Computed values

## TiWO$_{5}$ (space group I4mm)
LDA results
unit cell volume (Z = 2): 239.2 Å³

## fluorite-type LaH$_{2}$ (space group Fm-3m)
PET-MAD-S 1.6 (machine-learned potential) results
unit cell volume (12 atoms): 182.6 Å³

## CdZn$_{2}$O$_{3}$ (space group I-4m2)
MACE-MPA-0 (machine-learned potential) results
unit cell volume: 165.5 Å³
number of atoms in the cell: 12

## Ti$_{4}$C$_{3}$N (space group Pm-3m)
PBEsol results
unit cell volume: 77.76 Å³
number of atoms in the cell: 8

## Pb4TeS3 (space group Pm-3m)
PBE results
unit cell volume: 239.1 Å³
number of formula units Z: 1
volume per atom: 29.88 Å³

## rock-salt CdTe
SevenNet-0 (machine-learned potential) results
unit cell volume: 231.8 Å³
number of formula units Z: 4

## Y$_{3}$Pd (space group Pnma)
r2SCAN results
unit cell volume: 452.2 Å³
number of atoms in the cell: 16

## ordered CdS$_{0.25}$Te$_{0.75}$ (space group Pmn2$_{1}$)
Stillinger-Weber (force field) results
unit cell volume: 503.4 Å³
number of atoms in the cell: 16

## PbMgBiH (space group P4/nmm)
SevenNet-l3i5 (machine-learned potential) results
unit cell volume: 194.2 Å³
number of formula units Z: 2

## RbKBr2 (space group R-3m)
r2SCAN+SOC results
unit cell volume (hexagonal axes): 464.7 Å³
number of atoms in the cell: 12

## Al2SSe2 (space group Cc)
r2SCAN+D3(BJ) results
unit cell volume (20 atoms): 474.5 Å³

## ordered Si$_{0.5}$Ge$_{2.5}$Sb$_{4}$ (space group Pm)
r2SCAN results
unit cell volume: 470.9 Å³
number of atoms in the cell: 14
volume per atom: 33.64 Å³

## Sr$_{2}$Sn$_{2}$Se$_{3}$S (space group Cm)
PBEsol results
unit cell volume: 444.9 Å³
number of formula units Z: 2

## ScMn$_{5}$Sn$_{2}$C$_{2}$ (space group I4/mmm)
PBE results
unit cell volume (20 atoms): 284.5 Å³
volume per atom: 14.23 Å³

## SiSSe (space group C2/m)
HSE06+D3 results
unit cell volume (12 atoms): 337.7 Å³

## VMo2CoP4 (space group P-3m1)
r2SCAN results
unit cell volume (Z = 1): 108.6 Å³

## ThSi$_{2}$ (space group I4$_{1}$/amd)
PBEsol results
unit cell volume (12 atoms): 239.8 Å³

## ScCoNiSn (space group F-43m)
PBEsol results
unit cell volume (16 atoms): 232.2 Å³

## ScBiO$_{3}$ (space group Cc)
MACE-MPA-0 (machine-learned potential) results
unit cell volume (Z = 8): 572.4 Å³
volume per atom: 14.31 Å³

## CaSn$_{3}$Se$_{4}$ (space group Pm-3m)
PET-MAD-S 1.6 (machine-learned potential) results
unit cell volume (8 atoms): 217.4 Å³

## Rb$_{2}$PtC$_{2}$ (space group P-3m1)
PBE results
unit cell volume: 136.1 Å³
number of atoms in the cell: 5
volume per atom: 27.23 Å³

## BaAuZn$_{2}$ (space group R-3m)
HSE06 results
unit cell volume (hexagonal axes, Z = 3): 309.8 Å³

## YSi$_{2}$ (space group R-3m)
PBE results
unit cell volume (hexagonal axes, Z = 3): 188.6 Å³

## GeSn2N4 (space group Pm)
PBEsol results
unit cell volume: 207.9 Å³
number of atoms in the cell: 14